Computed values

At the r2SCAN+rVV10 level, TiSi2 (010) (Cmcm) on tetragonal BAsO4 (100), lattice match 2 shows a shortest interatomic distance across the interface of 1.81 angstrom and an interface dipole of -3.07 eV. At the r2SCAN+rVV10 level, C49 ZrSi2 (010) on cubic CaS (100) shows a shortest interatomic distance across the interface of 2.65 angstrom. According to r2SCAN+rVV10, orthorhombic Mo2C (010) on WC-type ZrTe (10-11) has a shortest interatomic distance across the interface of 2.19 angstrom. At the r2SCAN+rVV10 level, antifluorite Rh2P (110) on cubic perovskite RbCaF3 (110) shows a shortest interatomic distance across the interface of 2.27 angstrom and an interface dipole of 0.786 eV. According to r2SCAN+rVV10, monoclinic ZrTe3 (001) on antiferroelectric PbZrO3 (001) has a shortest interatomic distance across the interface of 3.30 angstrom and an interface dipole of -0.16 eV. According to r2SCAN+rVV10, cubic VH2 (111) on orthorhombic AgCuS (001) has a shortest interatomic distance across the interface of 2.22 angstrom and an interface dipole of -0.64 eV. At the r2SCAN+rVV10 level, rhombohedral SrSn2As2 (0001) on B3 AlSb (111)B shows a shortest interatomic distance across the interface of 2.48 angstrom and an interface dipole of -0.28 eV. At the r2SCAN+rVV10 level, orthorhombic Nb2B3 (010) on rhombohedral CdCl2 (0001) shows a shortest interatomic distance across the interface of 2.54 angstrom and an interface dipole of -0.519 eV. According to r2SCAN+rVV10, NaCl-type InTe (100) on orthorhombic Sr3GeO (010) has a shortest interatomic distance across the interface of 2.19 angstrom and an interface dipole of 2.26 eV. At the r2SCAN+rVV10 level, rock-salt NiO (100) on cubic C (100) shows a shortest interatomic distance across the interface of 1.43 angstrom. At the r2SCAN+rVV10 level, tetragonal TiAl3 (001) on tetragonal AlGaAs2 (100) [zincblende (110)] shows a shortest interatomic distance across the interface of 2.62 angstrom and an interface dipole of -0.38 eV. According to r2SCAN+rVV10, tetragonal FeNi (100) on trigonal La2O3 (0001) has a shortest interatomic distance across the interface of 1.95 angstrom and an interface dipole of 1.67 eV. According to r2SCAN+rVV10, Fm-3m Na2Te(110) on P3221 SiO2(10-10) has a shortest interatomic distance across the interface of 2.05 angstrom. According to r2SCAN+rVV10, orthorhombic Nb3B4 (001) on cubic K2PdCl6 (110) has a shortest interatomic distance across the interface of 2.52 angstrom and an interface dipole of -2.42 eV. At the r2SCAN+rVV10 level, Fm-3m ScSe(100) on Fm-3m K2S(110), fit 2 shows a shortest interatomic distance across the interface of 2.61 angstrom and an interface dipole of 1.83 eV. At the r2SCAN+rVV10 level, body-centered tetragonal Pa (101) on orthorhombic PbBi2S4 (100) shows a shortest interatomic distance across the interface of 2.68 angstrom.